When C3 Hf2 Mo2 in C2/m is calculated with r²SCAN, the computed band gap with SOC is 0.00 eV.
When a neutral O vacancy in forsterite (Mg2SiO4) in Pnma is calculated with r²SCAN, the vacancy-induced Δμ_tot is 0.00 μB.